{"compound": "Y2PdCu", "space_group": "No. 11", "method": "DFT-r2SCAN", "Pd-site Vzz [×10²¹ V/m²]": -8.49, "palladium electric field gradient (EFG) asymmetry parameter": 0.15, "unsigned quadrupole coupling constant (QCC) of Pd [MHz]": 135, "highest nuclear quadrupole resonance frequency of palladium [MHz]": 40.5, "Cu-site Vzz [×10²¹ V/m²]": -4.04, "copper electric field gradient (EFG) asymmetry parameter": 0.34}
{"compound": "Fe3(O2)4(PO4)2", "space_group": "No. 2", "method": "r2SCAN+U+rVV10", "P-site Vzz [×10²¹ V/m²]": -3.01, "phosphorus electric field gradient (EFG) asymmetry parameter": 0.81}
{"compound": "NiPt(CN)6", "space_group": "No. 225", "method": "DFT-r2SCAN", "Ni-site Vzz [×10²¹ V/m²]": 0.00, "C-site Vzz [×10²¹ V/m²]": -4.00, "carbon electric field gradient (EFG) asymmetry parameter": 0.00, "N-site Vzz [×10²¹ V/m²]": -5.85, "nitrogen electric field gradient (EFG) asymmetry parameter": 0.00, "unsigned quadrupole coupling constant (QCC) of N [MHz]": 2.89}
{"compound": "NaLaZnTe3", "space_group": "Cmcm", "method": "r2SCAN+rVV10", "Na-site Vzz [×10²¹ V/m²]": 0.34, "sodium electric field gradient (EFG) asymmetry parameter": 0.86, "unsigned quadrupole coupling constant (QCC) of Na [MHz]": 0.853, "highest nuclear quadrupole resonance frequency of sodium [MHz]": 0.477, "La-site Vzz [×10²¹ V/m²]": 5.72, "lanthanum electric field gradient (EFG) asymmetry parameter": 0.12}
{"compound": "Sr2FeInO5", "space_group": "No. 36", "method": "r2SCAN+U", "Fe-site Vzz [×10²¹ V/m²]": 3.85, "iron electric field gradient (EFG) asymmetry parameter": 0.04, "In-site Vzz [×10²¹ V/m²]": 9.69, "indium electric field gradient (EFG) asymmetry parameter": 0.91, "unsigned quadrupole coupling constant (QCC) of In [MHz]": 181, "highest nuclear quadrupole resonance frequency of indium [MHz]": 28.0}
{"compound": "CuAuSb2", "space_group": "No. 38", "method": "DFT-r2SCAN", "Cu-site Vzz [×10²¹ V/m²]": 1.05, "copper electric field gradient (EFG) asymmetry parameter": 0.40, "unsigned quadrupole coupling constant (QCC) of Cu [MHz]": 5.59, "highest nuclear quadrupole resonance frequency of copper [MHz]": 2.87}
{"compound": "apatite Ca5(PO4)3F", "method": "DFT-r2SCAN", "P-site Vzz [×10²¹ V/m²]": 0.33, "phosphorus electric field gradient (EFG) asymmetry parameter": 0.79, "F-site Vzz [×10²¹ V/m²]": -1.86, "fluorine electric field gradient (EFG) asymmetry parameter": 0.00}
{"compound": "LuAg2", "space_group": "I4/mmm", "method": "DFT-r2SCAN", "Lu-site Vzz [×10²¹ V/m²]": 2.92, "lutetium electric field gradient (EFG) asymmetry parameter": 0.00, "unsigned quadrupole coupling constant (QCC) of Lu [MHz]": 246, "highest nuclear quadrupole resonance frequency of lutetium [MHz]": 52.8, "Ag-site Vzz [×10²¹ V/m²]": -3.70, "silver electric field gradient (EFG) asymmetry parameter": 0.00}
{"compound": "Nb2Zn2Al", "space_group": "No. 65", "method": "DFT-r2SCAN", "Nb-site Vzz [×10²¹ V/m²]": -10.7, "niobium electric field gradient (EFG) asymmetry parameter": 0.40, "unsigned quadrupole coupling constant (QCC) of Nb [MHz]": 83.0, "highest nuclear quadrupole resonance frequency of niobium [MHz]": 13.7, "Zn-site Vzz [×10²¹ V/m²]": 4.46, "zinc electric field gradient (EFG) asymmetry parameter": 0.42}
{"compound": "SrMgAl2", "space_group": "Cmcm", "method": "DFT-r2SCAN", "Sr-site Vzz [×10²¹ V/m²]": 2.13, "strontium electric field gradient (EFG) asymmetry parameter": 0.30, "unsigned quadrupole coupling constant (QCC) of Sr [MHz]": 15.7, "highest nuclear quadrupole resonance frequency of strontium [MHz]": 2.60, "Mg-site Vzz [×10²¹ V/m²]": -0.06, "magnesium electric field gradient (EFG) asymmetry parameter": 0.79}
{"compound": "Ca2LaNbO6", "space_group": "No. 14", "method": "DFT-r2SCAN", "Ca-site Vzz [×10²¹ V/m²]": -3.23, "calcium electric field gradient (EFG) asymmetry parameter": 0.74, "unsigned quadrupole coupling constant (QCC) of Ca [MHz]": 3.18, "highest nuclear quadrupole resonance frequency of calcium [MHz]": 0.643, "La-site Vzz [×10²¹ V/m²]": -16.3, "lanthanum electric field gradient (EFG) asymmetry parameter": 0.67}
{"compound": "TaNb6Pd", "space_group": "No. 139", "method": "DFT-r2SCAN", "Ta-site Vzz [×10²¹ V/m²]": -34.6, "tantalum electric field gradient (EFG) asymmetry parameter": 0.00, "unsigned quadrupole coupling constant (QCC) of Ta [MHz]": 2650, "highest nuclear quadrupole resonance frequency of tantalum [MHz]": 568}
{"compound": "LuB6O9(OH)3", "space_group": "R3c", "method": "DFT-r2SCAN", "Lu-site Vzz [×10²¹ V/m²]": -9.68, "lutetium electric field gradient (EFG) asymmetry parameter": 0.00, "unsigned quadrupole coupling constant (QCC) of Lu [MHz]": 817, "highest nuclear quadrupole resonance frequency of lutetium [MHz]": 175, "H-site Vzz [×10²¹ V/m²]": 3.63, "hydrogen electric field gradient (EFG) asymmetry parameter": 0.13}
{"compound": "Y3NiAl3Ge2", "space_group": "P-62m", "method": "DFT-r2SCAN", "Al-site Vzz [×10²¹ V/m²]": -1.72, "aluminum electric field gradient (EFG) asymmetry parameter": 0.26, "unsigned quadrupole coupling constant (QCC) of Al [MHz]": 6.11, "highest nuclear quadrupole resonance frequency of aluminum [MHz]": 1.81, "Ge-site Vzz [×10²¹ V/m²]": -10.5, "germanium electric field gradient (EFG) asymmetry parameter": 0.00}
{"compound": "TlBi2CuS4", "space_group": "No. 63", "method": "r2SCAN+rVV10", "Tl-site Vzz [×10²¹ V/m²]": 6.36, "thallium electric field gradient (EFG) asymmetry parameter": 0.12, "Bi-site Vzz [×10²¹ V/m²]": -7.41, "bismuth electric field gradient (EFG) asymmetry parameter": 0.48, "unsigned quadrupole coupling constant (QCC) of Bi [MHz]": 75.6, "highest nuclear quadrupole resonance frequency of bismuth [MHz]": 12.4}
{"compound": "CsK2Cd2Cl7", "space_group": "No. 139", "method": "r2SCAN+rVV10", "Cs-site Vzz [×10²¹ V/m²]": 1.52, "cesium electric field gradient (EFG) asymmetry parameter": 0.00, "unsigned quadrupole coupling constant (QCC) of Cs [MHz]": 0.126, "highest nuclear quadrupole resonance frequency of cesium [MHz]": 0.027, "K-site Vzz [×10²¹ V/m²]": -1.08, "potassium electric field gradient (EFG) asymmetry parameter": 0.00}